{"formula": "InTi3S6", "sg": "R-3", "xc": "r2SCAN", "incompressibility [GPa]": 31}
{"formula": "Cs2CdSe3", "sg": "Cc", "xc": "r2SCAN+rVV10", "incompressibility [GPa]": 19}